1. delafossite ScCuO2 (space group R-3m, #166): PBE+U unit cell volume (hexagonal axes, 12 atoms) 157.4 Å³
2. Sr2CaTaO6 (space group C2/m, #12): DFT (PBEsol) unit cell volume 284.8 Å³, number of formula units Z 2
3. CaCuF4 (space group I4/mcm, #140): r2SCAN+rVV10 unit cell volume 294.7 Å³, number of formula units Z 4
4. Cu4Te5Se (space group Pmmn, #59): r2SCAN meta-GGA unit cell volume 480.0 Å³, number of formula units Z 2
5. Hf3Zr3IrBi2 (space group P-62m, #189): r2SCAN meta-GGA unit cell volume 200.5 Å³, number of atoms in the cell 9
6. NbNi (space group P4/mmm, #123): r2SCAN meta-GGA unit cell volume 28.05 Å³, number of atoms in the cell 2
7. K2Cu2(SO4)3 (space group P212121): r2SCAN meta-GGA unit cell volume (76 atoms) 1076 Å³, volume per atom 14.16 Å³
8. Zr2Cd (space group I4/mmm, #139): DFT (PBEsol) unit cell volume 127.9 Å³, number of formula units Z 2, volume per atom 21.32 Å³
9. CaGdTi3N5 (space group R3m, #160): r2SCAN meta-GGA unit cell volume (hexagonal axes) 337.2 Å³, number of formula units Z 3, volume per atom 11.24 Å³
10. potassium nickel trichloride (space group R-3, #148): r2SCAN meta-GGA unit cell volume (hexagonal axes, 30 atoms) 741.9 Å³, volume per atom 24.73 Å³
11. molybdenum phosphide (space group I41md, #109): DFT-LDA unit cell volume (8 atoms) 112.3 Å³, volume per atom 14.04 Å³
12. Ge3Se4 (space group R-3m, #166): r2SCAN+D3 unit cell volume (hexagonal axes, 21 atoms) 462.6 Å³, volume per atom 22.03 Å³
13. Ca3PSb (space group Pmm2, #25): r2SCAN+D3(BJ) unit cell volume 170.6 Å³, number of formula units Z 1
14. zincblende SnGe: PET-OMAD-S (machine-learned potential) unit cell volume 228.1 Å³, number of formula units Z 4
15. Li3MnFe4O8 (space group P1, #1): r2SCAN meta-GGA unit cell volume 358.7 Å³, number of formula units Z 2
16. Zr2CO (space group R-3m, #166): r2SCAN meta-GGA unit cell volume (hexagonal axes) 151.9 Å³, number of formula units Z 3